First-principles data

compound; symmetry; case; functional; result
KCrS₂(10-10) surface; P-3m1, No. 164; 12.4 Å thick film; PBEsol+DMFT; "largest long-lived d-shell local moment in the paramagnetic state 3.130 μ_B; maximum equal-time d-shell moment 3.340 μ_B"
Mn₆Ga₂SnSi₃; Cmmm, No. 65; -; PBEsol+DMFT; "largest long-lived d-shell local moment in the paramagnetic state 1.639 μ_B; maximum equal-time d-shell moment 2.417 μ_B; quasiparticle mass enhancement 3.416"
Ti2ZrCo3; P4/mmm; on the lattice of Hf2ZrCo3; PBEsol+DMFT; "largest long-lived d-shell local moment in the paramagnetic state 0.601 μ_B; maximum equal-time d-shell moment 1.624 μ_B; quasiparticle mass enhancement 1.783"
TaCo₂Ni; I-4m2, No. 119; +3% [100]/[001] shear strain; PBEsol+DMFT; "largest long-lived d-shell local moment in the paramagnetic state 0.503 μ_B; maximum equal-time d-shell moment 1.491 μ_B; quasiparticle mass enhancement 1.736"
SrCuO₂; Cmcm, No. 63; external pressure of 2.5 GPa; PBEsol+DMFT; "largest long-lived d-shell local moment in the paramagnetic state 0.791 μ_B; maximum equal-time d-shell moment 0.920 μ_B"
VTi₂Pt₂S₁₀; P-3m1, No. 164; -; PBEsol+DMFT; "largest long-lived d-shell local moment in the paramagnetic state 0.920 μ_B; maximum equal-time d-shell moment 1.955 μ_B; quasiparticle mass enhancement 1.639"
Ni₂Ge; P6₃/mmc, No. 194; Mn_Ge center, x_Mn = 16.7%; PBEsol+DMFT; "largest long-lived d-shell local moment in the paramagnetic state 3.718 μ_B; maximum equal-time d-shell moment 3.846 μ_B"
AgCo₄Ni₃; P3m1, No. 156; -2.25% (0001) biaxial strain; PBEsol+DMFT; "largest long-lived d-shell local moment in the paramagnetic state 0.797 μ_B; maximum equal-time d-shell moment 1.619 μ_B; quasiparticle mass enhancement 2.130"
PtRhNiAl₃; P4mm, No. 99; uniaxially strained by -2.4% along [110]; PBEsol+DMFT; "largest long-lived d-shell local moment in the paramagnetic state 0.035 μ_B; maximum equal-time d-shell moment 1.107 μ_B; quasiparticle mass enhancement 1.067"
NbCo₂; P6₃/mmc, No. 194; uniaxially strained by -1.5% along [0001]; PBEsol+DMFT; "largest long-lived d-shell local moment in the paramagnetic state 0.341 μ_B; maximum equal-time d-shell moment 1.751 μ_B; quasiparticle mass enhancement 1.423"
Ba2Ir2RhAuB4; C222; -; PBEsol+DMFT; "largest long-lived d-shell local moment in the paramagnetic state 0.027 μ_B; maximum equal-time d-shell moment 1.230 μ_B; quasiparticle mass enhancement 1.005"
Sc₂IrNi; Cmmm, No. 65; -; PBEsol+DMFT; "largest long-lived d-shell local moment in the paramagnetic state 0.077 μ_B; maximum equal-time d-shell moment 1.004 μ_B; quasiparticle mass enhancement 1.114"